DFT results

SnSi3O8 (P3m1); PBEsol; unit cell volume 234.5 Å³; number of formula units Z 1
NbSiAs (P4/nmm); r2SCAN; unit cell volume (6 atoms) 97.20 Å³
RuCoSi2 (P21); PBEsol; unit cell volume 94.98 Å³; number of atoms in the cell 8
Ca2CuO3 (Immm); PET-MAD-S 1.6 (machine-learned potential); unit cell volume 148.7 Å³; number of formula units Z 2
Li2ZnSiSe4 (P21/c); HSEsol; unit cell volume (Z = 4) 734.7 Å³; volume per atom 22.96 Å³
K3EuBi2S6 (C2/m); PBEsol; unit cell volume (24 atoms) 636.0 Å³
Sn2AuI7 (P-1); SG4; unit cell volume 366.7 Å³; number of formula units Z 1
Pd4BiSb12 (P1); r2SCAN; unit cell volume 434.2 Å³; number of atoms in the cell 17; volume per atom 25.54 Å³